Computed values

formula & symmetry & method & result \\
\hline
Cr$_{5}$IrRh$_{6}$ & Immm & DFT (r2SCAN) & plasma frequency 3.70 eV; v$_{F}$,rms 3.04 ×10⁵ m/s; ρλ 12.4 ×10⁻¹⁶ Ω m²; minimum plasma frequency 3.39 eV; largest principal plasma frequency 4.21 eV; ρλ product along the best axis 9.41 ×10⁻¹⁶ Ω m² \\
Pd8AgTe2 & C2/m & DFT (r2SCAN) & plasma frequency 3.58 eV; v$_{F}$,rms 4.18 ×10⁵ m/s; ρλ 17.8 ×10⁻¹⁶ Ω m²; minimum plasma frequency 3.13 eV; largest principal plasma frequency 3.80 eV; ρλ product along the best axis 15.1 ×10⁻¹⁶ Ω m² \\
C$_{2}$FeY & Amm2 & DFT (r2SCAN) & plasma frequency 0.28 eV; v$_{F}$,rms 1.38 ×10⁵ m/s; minimum plasma frequency 0.18 eV; largest principal plasma frequency 0.32 eV; ρλ product along the best axis 784 ×10⁻¹⁶ Ω m² \\
Ta$_{2}$V & Cmcm & DFT (r2SCAN) & plasma frequency 2.60 eV; v$_{F}$,rms 2.93 ×10⁵ m/s; ρλ 23.2 ×10⁻¹⁶ Ω m²; minimum plasma frequency 1.91 eV; largest principal plasma frequency 2.98 eV; ρλ product along the best axis 19.4 ×10⁻¹⁶ Ω m² \\